First-principles data

GGA-PBEsol run on TlHF₂ (No. 140) finished: unit cell volume = 242.3 Å³, number of formula units Z = 4
r²SCAN run on IrInGe (No. 62) finished: unit cell volume (12 atoms) = 209.2 Å³, volume per atom = 17.43 Å³
r²SCAN+rVV10 run on Li₅Mg (No. 38) finished: unit cell volume (Z = 2) = 249.1 Å³
r²SCAN run on LuRh3B (Pm-3m) finished: unit cell volume = 71.48 Å³, number of atoms in the cell = 5, volume per atom = 14.30 Å³
r²SCAN run on CrAl₃ (No. 139) finished: unit-cell volume = 117.6 Å³, number of formula units Z = 2, volume per atom = 14.70 Å³
GGA-PBEsol run on PdPt₇Zn₃ (No. 8) finished: unit cell volume = 320.2 Å³, number of formula units Z = 2
r²SCAN run on YRuGeSb (Immm) finished: cell volume (32 atoms) = 668.8 Å³, volume per atom = 20.90 Å³
r²SCAN-L run on MgCdTe₂ (No. 38) finished: conventional cell volume = 557.4 Å³, number of atoms in the cell = 16
r²SCAN run on Fe4NiAl8 (I4/mmm) finished: unit cell volume = 319.8 Å³, number of formula units Z = 2, volume per atom = 12.30 Å³
GGA-PBE run on spinel CoFe2O4 (Fd-3m) finished: volume of the conventional unit cell = 578.1 Å³, number of formula units Z = 8, volume per atom = 10.32 Å³
r²SCAN run on Zr₅Co₂Rh (No. 140) finished: unit cell volume = 587.5 Å³, number of formula units Z = 4
r²SCAN+D3(BJ) run on SbH4I (P4/nmm) finished: unit-cell volume = 207.5 Å³, number of formula units Z = 2